Simulation summary

We ran r²SCAN on monoclinic Cs3KRe2O8 (#12) and found that its net spin moment is 0.0 Bohr magnetons per atom.
When H_i in rhombohedral K3Ag3As2 (#166) is calculated with r²SCAN+rVV10 with HSE06 band edges, the E(+1/-1) - E_VBM is 1.20 eV and the E_CBM - E(+1/-1) is 0.44 eV.